Simulation summary

DFT-HSE06 run on Sn₃InMo₂ (Fmm2, orthorhombic) finished: volume = 20.6 Å³/atom